Simulation summary

At the r2SCAN+rVV10 level, Tl$_{2}$CuNbS$_{4}$ [#70] shows an electrons per atom (filled shells, Tl 6s) of 1.9, a band centre from the valence band top (filled shells, Tl 6s) of -4.30 eV, an electrons per atom (filled shells, Tl 6p) of 0.8, an electrons per atom (filled shells, Cu 3d) of 9.6, a band centre from the valence band top (filled shells, Cu 3d) of -1.98 eV and an electrons per atom (filled shells, Nb 4d) of 4.0.